[DFT-r2SCAN] MnIr2Ga4 in R-3m: plasma frequency ωp = 5.25 eV, r.m.s. Fermi speed = 7.97 ×10⁵ m/s, resistivity–mean free path product (ρλ) = 14.6 ×10⁻¹⁶ Ω m², lowest Drude plasma frequency = 3.09 eV, ħω_p (max) = 6.05 eV, ρλ product along the best axis = 11.2 ×10⁻¹⁶ Ω m²
[DFT-r2SCAN] Y₂PdAl₈ in P4/mmm, no. 123: plasma frequency ωp = 4.89 eV, r.m.s. Fermi speed = 7.78 ×10⁵ m/s, resistivity–mean free path product (ρλ) = 17.0 ×10⁻¹⁶ Ω m², lowest Drude plasma frequency = 3.05 eV, ħω_p (max) = 5.58 eV, ρλ product along the best axis = 13.5 ×10⁻¹⁶ Ω m²
[DFT-r2SCAN] SrCa₂Al₄ in Immm, no. 71: plasma frequency ωp = 4.22 eV, r.m.s. Fermi speed = 6.36 ×10⁵ m/s, resistivity–mean free path product (ρλ) = 18.7 ×10⁻¹⁶ Ω m², lowest Drude plasma frequency = 2.58 eV, ħω_p (max) = 6.04 eV, ρλ product along the best axis = 10.0 ×10⁻¹⁶ Ω m²
[DFT-r2SCAN] Zr₃NiPt₂ZnAl₂ in Amm2, no. 38: plasma frequency ωp = 3.38 eV, r.m.s. Fermi speed = 3.52 ×10⁵ m/s, resistivity–mean free path product (ρλ) = 19.0 ×10⁻¹⁶ Ω m², lowest Drude plasma frequency = 1.28 eV, ħω_p (max) = 5.43 eV, ρλ product along the best axis = 8.13 ×10⁻¹⁶ Ω m²
[DFT-r2SCAN] Ho₂Cu₂In in P4/mbm, no. 127: plasma frequency ωp = 3.92 eV, r.m.s. Fermi speed = 3.94 ×10⁵ m/s, resistivity–mean free path product (ρλ) = 13.8 ×10⁻¹⁶ Ω m², lowest Drude plasma frequency = 3.23 eV, ħω_p (max) = 5.01 eV, ρλ product along the best axis = 9.39 ×10⁻¹⁶ Ω m²
[DFT-r2SCAN] Pd₂Cu₂Ag₂Au in C2/m, no. 12: plasma frequency ωp = 5.87 eV, r.m.s. Fermi speed = 8.35 ×10⁵ m/s, resistivity–mean free path product (ρλ) = 12.6 ×10⁻¹⁶ Ω m², lowest Drude plasma frequency = 5.43 eV, ħω_p (max) = 6.29 eV, ρλ product along the best axis = 10.9 ×10⁻¹⁶ Ω m²
[DFT-r2SCAN] V₁₀Fe in C2/m, no. 12: plasma frequency ωp = 4.26 eV, r.m.s. Fermi speed = 2.85 ×10⁵ m/s, resistivity–mean free path product (ρλ) = 8.73 ×10⁻¹⁶ Ω m², lowest Drude plasma frequency = 4.01 eV, ħω_p (max) = 4.49 eV, ρλ product along the best axis = 7.77 ×10⁻¹⁶ Ω m²
[DFT-r2SCAN] Hf₈Rh₃Ag in P4/mmm, no. 123: plasma frequency ωp = 3.59 eV, r.m.s. Fermi speed = 3.95 ×10⁵ m/s, resistivity–mean free path product (ρλ) = 16.3 ×10⁻¹⁶ Ω m², lowest Drude plasma frequency = 2.11 eV, ħω_p (max) = 4.14 eV, ρλ product along the best axis = 12.4 ×10⁻¹⁶ Ω m²
[DFT-r2SCAN] MgTi5 in Cm: plasma frequency ωp = 1.47 eV, r.m.s. Fermi speed = 1.26 ×10⁵ m/s, resistivity–mean free path product (ρλ) = 31.4 ×10⁻¹⁶ Ω m², lowest Drude plasma frequency = 0.87 eV, ħω_p (max) = 1.71 eV, ρλ product along the best axis = 24.3 ×10⁻¹⁶ Ω m²
[r2SCAN+rVV10] La₄As₂SeS in Imma, no. 74: plasma frequency ωp = 3.93 eV, r.m.s. Fermi speed = 6.71 ×10⁵ m/s, resistivity–mean free path product (ρλ) = 22.2 ×10⁻¹⁶ Ω m², lowest Drude plasma frequency = 3.83 eV, ħω_p (max) = 4.02 eV, ρλ product along the best axis = 21.5 ×10⁻¹⁶ Ω m²
[DFT-r2SCAN] Ca2CoZnC in P4/mmm: plasma frequency ωp = 3.15 eV, r.m.s. Fermi speed = 4.00 ×10⁵ m/s, resistivity–mean free path product (ρλ) = 21.1 ×10⁻¹⁶ Ω m², lowest Drude plasma frequency = 2.51 eV, ħω_p (max) = 4.15 eV, ρλ product along the best axis = 12.9 ×10⁻¹⁶ Ω m²
[r2SCAN+rVV10] Rb2Mo3As3 in P-6m2: plasma frequency ωp = 1.57 eV, r.m.s. Fermi speed = 2.76 ×10⁵ m/s, resistivity–mean free path product (ρλ) = 63.9 ×10⁻¹⁶ Ω m², lowest Drude plasma frequency = 0.66 eV, ħω_p (max) = 2.56 eV, ρλ product along the best axis = 27.2 ×10⁻¹⁶ Ω m²
[DFT-r2SCAN] Y3MgN in Pmmm: plasma frequency ωp = 2.72 eV, r.m.s. Fermi speed = 3.41 ×10⁵ m/s, resistivity–mean free path product (ρλ) = 24.3 ×10⁻¹⁶ Ω m², lowest Drude plasma frequency = 1.48 eV, ħω_p (max) = 3.46 eV, ρλ product along the best axis = 15.1 ×10⁻¹⁶ Ω m²
[r2SCAN+rVV10] Cs₂Gd₂Bi₂S in I4/mmm, no. 139: plasma frequency ωp = 1.19 eV, r.m.s. Fermi speed = 2.88 ×10⁵ m/s, resistivity–mean free path product (ρλ) = 114 ×10⁻¹⁶ Ω m², lowest Drude plasma frequency = 0.63 eV, ħω_p (max) = 1.39 eV, ρλ product along the best axis = 86.5 ×10⁻¹⁶ Ω m²
[DFT-r2SCAN] Rh4ZnIn3 in P4/mmm: plasma frequency ωp = 4.45 eV, r.m.s. Fermi speed = 7.69 ×10⁵ m/s, resistivity–mean free path product (ρλ) = 21.4 ×10⁻¹⁶ Ω m², lowest Drude plasma frequency = 4.05 eV, ħω_p (max) = 4.63 eV, ρλ product along the best axis = 19.9 ×10⁻¹⁶ Ω m²
[DFT-r2SCAN] Cs₃Na₂ScF₉ in P3̄m1, no. 164: plasma frequency ωp = 0.54 eV, r.m.s. Fermi speed = 0.72 ×10⁵ m/s, resistivity–mean free path product (ρλ) = 141 ×10⁻¹⁶ Ω m², lowest Drude plasma frequency = 0.05 eV, ħω_p (max) = 0.66 eV, ρλ product along the best axis = 94.1 ×10⁻¹⁶ Ω m²
[DFT-r2SCAN] NiRu₂Ir₃ in C2/m, no. 12: plasma frequency ωp = 6.03 eV, r.m.s. Fermi speed = 4.62 ×10⁵ m/s, resistivity–mean free path product (ρλ) = 6.85 ×10⁻¹⁶ Ω m², lowest Drude plasma frequency = 5.59 eV, ħω_p (max) = 6.63 eV, ρλ product along the best axis = 5.70 ×10⁻¹⁶ Ω m²
[DFT-r2SCAN] SrNi₂Ir in R3̄m, no. 166: plasma frequency ωp = 3.22 eV, r.m.s. Fermi speed = 2.24 ×10⁵ m/s, resistivity–mean free path product (ρλ) = 18.0 ×10⁻¹⁶ Ω m², lowest Drude plasma frequency = 1.66 eV, ħω_p (max) = 3.76 eV, ρλ product along the best axis = 12.8 ×10⁻¹⁶ Ω m²
[r2SCAN+U] CuMnAsO6 in P-31c: plasma frequency ωp = 0.81 eV, r.m.s. Fermi speed = 1.02 ×10⁵ m/s, resistivity–mean free path product (ρλ) = 85.4 ×10⁻¹⁶ Ω m², lowest Drude plasma frequency = 0.55 eV, ħω_p (max) = 1.16 eV, ρλ product along the best axis = 44.1 ×10⁻¹⁶ Ω m²
[r2SCAN+rVV10] Ba₃Pd₂P₂ in Immm, no. 71: plasma frequency ωp = 1.96 eV, r.m.s. Fermi speed = 3.60 ×10⁵ m/s, resistivity–mean free path product (ρλ) = 49.0 ×10⁻¹⁶ Ω m², lowest Drude plasma frequency = 0.70 eV, ħω_p (max) = 3.21 eV, ρλ product along the best axis = 18.9 ×10⁻¹⁶ Ω m²
[DFT-r2SCAN] Ti2V4As3N3 in C2/c: plasma frequency ωp = 1.94 eV, r.m.s. Fermi speed = 2.04 ×10⁵ m/s, resistivity–mean free path product (ρλ) = 28.1 ×10⁻¹⁶ Ω m², lowest Drude plasma frequency = 1.91 eV, ħω_p (max) = 1.99 eV, ρλ product along the best axis = 27.2 ×10⁻¹⁶ Ω m²
[DFT-r2SCAN] La₂FeAuC in P4/mmm, no. 123: plasma frequency ωp = 2.52 eV, r.m.s. Fermi speed = 3.13 ×10⁵ m/s, resistivity–mean free path product (ρλ) = 27.8 ×10⁻¹⁶ Ω m², lowest Drude plasma frequency = 2.48 eV, ħω_p (max) = 2.54 eV, ρλ product along the best axis = 27.2 ×10⁻¹⁶ Ω m²
[DFT-r2SCAN] Y₃Ag₂Ga in P4/mmm, no. 123: plasma frequency ωp = 3.50 eV, r.m.s. Fermi speed = 4.44 ×10⁵ m/s, resistivity–mean free path product (ρλ) = 19.1 ×10⁻¹⁶ Ω m², lowest Drude plasma frequency = 3.06 eV, ħω_p (max) = 3.70 eV, ρλ product along the best axis = 17.4 ×10⁻¹⁶ Ω m²
[DFT-r2SCAN] K₄NaZn₃F₁₂ in Im3̄m, no. 229: plasma frequency ωp = 1.09 eV, r.m.s. Fermi speed = 1.38 ×10⁵ m/s, resistivity–mean free path product (ρλ) = 60.0 ×10⁻¹⁶ Ω m², degree of spin polarization of the current = -100 %